Computed values

With r2SCAN+rVV10, we obtain for Tl₄Ce₃ScS₈ in R3̄m, #166 an electron density-of-states effective mass of 1.9 mₑ, an effective density of states in the conduction band at room temperature of 6.4e+19 per cm³, a spacing of the two lowest conduction bands in the spin channel of the CBM of 0.02 eV, an energy offset to the CBM of the other spin channel of 0.11 eV, a mh* (DOS) of 18 mₑ and an effective density of states for holes at room temperature of 2e+21 per cm³.